Task: estimate the r2SCAN result for monoclinic In₅Te₆ (space group C2/m).
Answer: unit cell volume 685.0 Å³ and number of atoms in the cell 22

Q: What does PBEsol give for NpH2 (space group Fm-3m) (remark: not the ground state)?
A: The unit cell volume is 136.0 Å³, the number of atoms in the cell is 12 and the volume per atom is 11.33 Å³.

Task: estimate the r2SCAN result for cerussite (lead(II) carbonate) (space group Pnma).
Answer: unit cell volume 269.8 Å³ and number of formula units Z 4

Task: estimate the AM05 result for tetragonal Ni₂Ta₅Ti (space group P-4m2).
Answer: unit cell volume (Z = 1) 125.3 Å³

Q: What does MACE-MPA-0 (machine-learned potential) give for Sn5Ge4Si (space group R3m)?
A: The unit cell volume (hexagonal axes) is 866.1 Å³ and the number of formula units Z is 3.

Q: What does r2SCAN give for monoclinic TaMgLaSrO₆ (space group Pc)?
A: The unit cell volume is 254.0 Å³ and the number of atoms in the cell is 20.

Q: What does PBEsol give for monoclinic GaCo₂Zr₂ (space group C2/m) (remark: doubtful: it relaxed to a cell whose proportions differ from the given one's by over 8%)?
A: The unit cell volume is 153.6 Å³ and the number of formula units Z is 2.

Q: What does HSEsol give for CdCl2-type nickelous iodide?
A: The unit cell volume (hexagonal axes) is 268.8 Å³ and the number of formula units Z is 3.

Task: estimate the PET-OMAD-S+D3(BJ) (machine-learned potential) result for Bi2InSbSTe5 (space group Pm).
Answer: unit cell volume 287.5 Å³ and number of formula units Z 1

Q: What does PBEsol give for TiAl2 (space group I41/amd)?
A: The unit cell volume (24 atoms) is 373.4 Å³.

Task: estimate the HSE06 result for orthorhombic PbZnCo₂ (space group Immm) (remark: doubtful: this method may have relaxed the cell to another structure than the given one).
Answer: unit cell volume (8 atoms) 139.7 Å³

Task: estimate the r2SCAN result for hexagonal La₂RbCsO₄ (space group P-6m2).
Answer: unit cell volume 163.6 Å³ and number of formula units Z 1

Task: estimate the r²SCAN+U result for orthorhombic molybdenum ferrite (space group Imma).
Answer: unit cell volume 324.2 Å³, number of atoms in the cell 28 and volume per atom 11.58 Å³

Q: What does SevenNet-l3i5+D3(BJ) (machine-learned potential) give for ScSbS2F2 (space group Pmn21)?
A: The unit cell volume (Z = 2) is 240.0 Å³.

Task: estimate the MACE-MPA-0 (machine-learned potential) result for cubic InAuYLi (space group F-43m).
Answer: unit cell volume (Z = 4) 325.1 Å³ and volume per atom 20.32 Å³

Q: What does r2SCAN give for tetragonal Bi₂CaO₆ (space group P4₂/mnm)?
A: The unit cell volume (Z = 2) is 254.0 Å³ and the volume per atom is 14.11 Å³.

Q: What does HSE06 give for trigonal CdHgMg₂Te₄ (space group P3m1)?
A: The unit cell volume is 276.5 Å³, the number of atoms in the cell is 8 and the volume per atom is 34.56 Å³.

Task: estimate the r2SCAN result for Ca4AuSb3 (space group P63/mmc).
Answer: unit cell volume (Z = 2) 500.3 Å³

Q: What does PBE give for hexagonal HfWC₂ (space group P-6m2)?
A: The unit cell volume (4 atoms) is 53.36 Å³ and the volume per atom is 13.34 Å³.

Q: What does r2SCAN give for monoclinic thorium titanate (space group C2/c)?
A: The unit cell volume is 437.9 Å³ and the number of atoms in the cell is 36.

Task: estimate the AM05 result for tetragonal Ni₃PtZr₂Si₄ (space group P-4m2).
Answer: unit cell volume (Z = 1) 139.1 Å³

Q: What does SevenNet-0 (machine-learned potential) give for rhombohedral magnesium metasilicate (space group R32)?
A: The unit cell volume (hexagonal axes) is 265.1 Å³ and the number of atoms in the cell is 30.

Q: What does PBEsol give for tetragonal NiPtFeCo (space group P4mm)?
A: The unit cell volume (4 atoms) is 48.31 Å³ and the volume per atom is 12.08 Å³.

Q: What does r2SCAN give for rhombohedral Au₇Ag₆ (space group R-3m)?
A: The unit cell volume (hexagonal axes) is 725.0 Å³ and the number of atoms in the cell is 39.